Compound; Space group; Functional; Remark; Result
orthorhombic AgGa₅Se₈; Amm2; r2SCAN+rVV10; -; magnetic moment 0.00 μB/formula unit
BaIrPdO6; P312; DFT (PBEsol); other calculations of this phase find no net moment; magnetic moment 2.68 μB per formula unit
artroeite (PbAl(OH)₂F₃); -; r2SCAN+rVV10; -; net magnetisation per formula unit 0.00 μ_B
Pt2CuAl; Fm-3m; r2SCAN meta-GGA; -; total spin moment 0.00 μB per formula unit
maricite sodium manganese phosphate; Pnma; r2SCAN+U; -; magnetic moment 0.00 μB per formula unit
orthorhombic Ba₅IrGe₂; Fmmm; r2SCAN meta-GGA; -; magnetic moment 0.00 μB per formula unit
PbFCl-type strontium fluorochloride; -; r2SCAN+rVV10; -; total magnetic moment per formula unit 0.00 μB
orthorhombic Eu₄SSe₂Te; Cmmm; TASK; another spin order may be lower; net magnetic moment 28.0 μB/formula unit
tetragonal La₂CoHfO₆; P4/mmm; vdW-DF; "doubtful; another spin order may be lower"; net magnetic moment 0.86 μB per formula unit
monoclinic VSn₂O₆; C2/m; DFT-LDA; -; net magnetic moment 1.00 μB per formula unit
tetragonal Tl₂Ba₂GeSe₅; I4/mcm; r2SCAN meta-GGA; -; net moment per formula unit 0.00 μB
tetragonal TlAg₂SiTe₄; I4̄2m; r2SCAN meta-GGA; -; total spin moment 0.00 μB per formula unit
Mn3As; Cmcm; r2SCAN meta-GGA; -; magnetic moment per formula unit 0.00 μB
V2W; P-3m1; r2SCAN meta-GGA; -; magnetic moment 0.37 μB per formula unit
tetragonal TiTaSi; I4/mmm; r2SCAN meta-GGA; -; total spin moment 0.00 μB per formula unit
double perovskite La₂CoFeO₆; R3̄; r2SCAN+U; -; magnetic moment 5.0 μB per formula unit